Simulation summary

| Compound | Symmetry | Case | Theory | Surface ionisation energy [eV] |
|---|---|---|---|---|
| Fe2TiSi | Fm-3m | (110) surface, ending in Fe2TiSi over Fe2TiSi, from the bulk band edges | HSE06 | 4.7 |
| Hf3 Lu4 O12 | P$\bar{1}$ | (112) surface | r2SCAN | 6.3 |
| S3 Sc2 | C2/c | (010) surface, 5.4 Å thin film | WC | 5.6 |
| CdI2-type SnSe$_2$ | - | (01$\bar{1}$3) surface, top layer Se, then Sn, from the bulk band edges | r2SCAN+rVV10 | 6.2 |
| Ag1 Rb1 S2 Se1 Zr1 | Cmcm | (010) surface | r2SCAN+rVV10 | 2.0 |
| BaCa2Se3 | P-3m1 | (10-10) surface, ending in Se (out of CaSe) over Ca (out of CaSe) and BaSe, from the bulk band edges | HSE06 | 6.7 |
| BiSeBr | Pnma | (101) surface, ending in Br over Br and Bi, from the bulk band edges | r2SCAN+rVV10 | 6.3 |
| GaVO4 | C2/m | (001) surface, ending in 2 O over GaO, from the bulk band edges | HSE06 | 8.1 |
| Ag2 Se8 Sn3 | C2/m | (110) surface, 13.0 Å thin film | r2SCAN | 5.5 |
| Co1 Nb1 O8 Sr4 | Cmmm | (010) surface, NSP calculation | r2SCAN | 3.0 |
| Hg1 Mg1 S4 Zn2 | I$\bar{4}$2m | (110) surface, top layer Zn$_2$S$_2$, then MgHgS$_2$, from the bulk band edges | r2SCAN | 6.4 |
| Ba2 Bi2 O2 Se3 | C2/m | (010) surface, top layer Se (out of Ba2 Bi2 O2 Se3), then Ba2Bi2O2Se2 (out of Ba2 Bi2 O2 Se3) and Ba2 Bi2 O2 Se3, from the bulk band edges | r2SCAN+rVV10 | 5.2 |